Calculated properties

r2SCAN predicts that Zr3Be2B4 [No. 12] has a mean interband ε2 from 800 to 2500 nm of 22.